[BEEF-vdW] MgPd₃ [I4/mmm, no. 139], nitrogen interstitial defect: binding energy of one added N atom = -1.29 eV, volume that one added N atom takes up = 8.9 Å³, change of the cell's net moment with one N atom added = 0.00 μB
[r2SCAN+rVV10] Ba₂P₃Zn₂ [C2/m, no. 12], nitrogen interstitial defect: binding energy of one added N atom = 0.14 eV, volume that one added N atom takes up = 28.4 Å³, change of the cell's net moment with one N atom added = 1 μB